At the MACE-MPA-0 (machine-learned potential) level, SrGe4 (I4/mmm) shows a volume of the conventional unit cell (Z = 2) of 233.4 Å³.

At the PET-OMat-S (machine-learned potential) level, NiYAs (P63/mmc, No. 194) shows a volume of the conventional unit cell of 109.9 Å³ and a number of formula units Z of 2.

At the r2SCAN+rVV10 level, TlAuS2 (C2/c) shows a volume of the conventional unit cell (Z = 4) of 402.1 Å³.

According to DFT-LDA, SnMgGeO3 (Cm, No. 8) has a volume of the conventional unit cell of 364.1 Å³ and a number of atoms in the cell of 24.

According to GGA-PBEsol, normal spinel TiMg2O4 has a volume of the conventional unit cell of 588.6 Å³ and a number of formula units Z of 8.

According to r²SCAN, NaSi3Ge3 (Cmc21) has a volume of the conventional unit cell (Z = 4) of 569.2 Å³.

At the r2SCAN+rVV10 level, Ba2TeSe3 (Pc) shows a volume of the conventional unit cell of 417.4 Å³, a number of formula units Z of 2 and a volume per atom of 34.78 Å³.

According to SevenNet-l3i5 (machine-learned potential), RhRuHf2 (Fm-3m, No. 225) has a volume of the conventional unit cell of 276.8 Å³ and a number of atoms in the cell of 16.

At the r2SCAN+rVV10 level, CuBiS2 (Cmc21, No. 36) shows a volume of the conventional unit cell of 350.7 Å³, a number of formula units Z of 4 and a volume per atom of 21.92 Å³.

At the r²SCAN level, Zn3Ta2O8 (C2/c) shows a volume of the conventional unit cell of 636.5 Å³ and a number of formula units Z of 4.

At the GGA-PBEsol level, rock-salt ScSb (Fm-3m) shows a volume of the conventional unit cell (8 atoms) of 195.5 Å³.

According to r²SCAN, Ca2Ba3 (Cmcm, No. 63) has a volume of the conventional unit cell of 1127 Å³ and a number of formula units Z of 4.

At the r2SCAN+rVV10 level, Rb2Pd3Se4 (Fmmm) shows a volume of the conventional unit cell of 947.5 Å³, a number of atoms in the cell of 36 and a volume per atom of 26.32 Å³.

According to r²SCAN, EuLi2GeS4 (I-42m, No. 121) has a volume of the conventional unit cell (16 atoms) of 328.8 Å³ and a volume per atom of 20.55 Å³.

At the EAM (force field) level, TiCuAl2 (R3m) shows a volume of the conventional unit cell (hexagonal axes) of 191.1 Å³, a number of formula units Z of 3 and a volume per atom of 15.92 Å³.

According to PET-OMat-S (machine-learned potential), Mo2Mn5 (I4/mmm, No. 139) has a volume of the conventional unit cell (Z = 2) of 177.7 Å³ and a volume per atom of 12.69 Å³.

According to r²SCAN, RuHoB2 (Pnma, No. 62) has a volume of the conventional unit cell (Z = 4) of 195.8 Å³.

According to rev-vdW-DF2, W4S6TeSe (Pm, No. 6) has a volume of the conventional unit cell of 230.5 Å³ and a number of formula units Z of 1.

According to PET-OMat-S (machine-learned potential), Sc5Y3C2N2S4 (Cm, No. 8) has a volume of the conventional unit cell (32 atoms) of 519.3 Å³.

According to GGA-PBE, HgY2F7 (C2/m, No. 12) has a volume of the conventional unit cell of 564.0 Å³ and a number of formula units Z of 4.

At the SevenNet-l3i5 (machine-learned potential) level, Ag2Cs3Cl (P4/mmm, No. 123) shows a volume of the conventional unit cell (Z = 1) of 258.8 Å³.

According to r²SCAN, Pt2PdMg2Na (P4/mmm, No. 123) has a volume of the conventional unit cell (Z = 1) of 98.10 Å³.

At the MS-PBEl level, ordered Si0.5Sn0.5 (C2/c, No. 15) shows a volume of the conventional unit cell of 431.5 Å³ and a number of atoms in the cell of 16.

At the SCAN+rVV10 level, Hf3Bi (Pm-3n) shows a volume of the conventional unit cell (8 atoms) of 172.7 Å³.

At the r²SCAN level, LaCaH5 (P4/mmm, No. 123) shows a volume of the conventional unit cell of 81.83 Å³ and a number of formula units Z of 1.

At the DFT-LDA level, L11 CuNi shows a volume of the conventional unit cell (hexagonal axes) of 62.51 Å³ and a number of atoms in the cell of 6.

At the r²SCAN level, Al5PtPdSr (Imm2, No. 44) shows a volume of the conventional unit cell of 303.0 Å³ and a number of formula units Z of 2.

At the r²SCAN level, HfTiZn (I4mm) shows a volume of the conventional unit cell (Z = 2) of 106.9 Å³ and a volume per atom of 17.81 Å³.

According to BEEF-vdW, In3Ti (I4/mmm, No. 139) has a volume of the conventional unit cell of 175.9 Å³, a number of formula units Z of 2 and a volume per atom of 21.99 Å³.

According to r2SCAN+D3(BJ), TeBr (C2/m, No. 12) has a volume of the conventional unit cell of 531.1 Å³ and a number of formula units Z of 8.

According to r²SCAN, Na2CN2 (C2/m) has a volume of the conventional unit cell (10 atoms) of 127.8 Å³.

At the r2SCAN+rVV10 level, Ag2Ba3Li2NaPo2Te6 (Cmm2, No. 35) shows a volume of the conventional unit cell of 985.9 Å³, a number of formula units Z of 2 and a volume per atom of 30.81 Å³.